Calculated properties

crystal & symmetry & system & theory & remark & calculated band gap [eV] & experiment \\
\hline
Ga$_x$B$_{1-x}$P (x = 0.969) & F-43m, cubic & randomly substituted solid solution & HSE06 hybrid DFT & - & 2.22 & - \\
Ba$_2$CaAu & P4mm, tetragonal & - & r2SCAN meta-GGA & - & 0.00 & - \\
NdSeCl & Pnma, orthorhombic & - & r2SCAN+rVV10 & 4f levels left out & 2.50 & - \\
RbSb & P2$_1$2$_1$2$_1$, orthorhombic & cell and ions relaxed in r2SCAN+rVV10 & PBEsol with ACBN0's U's & with no U on a p shell & 0.55 & band gap = 0.88 eV \\